Calculated properties

ScBe intermetallic (Pm-3m, cubic) by r²SCAN => magnetic moment 0.00 μB per formula unit